Calculated properties

With r²SCAN with HSE06 band edges, we obtain for TaGe2 on 6H-SiC(000-1) (remark: this method failed its lab check) a Schottky barrier height for electrons of 1.68 eV and a Schottky barrier height for holes of 1.23 eV.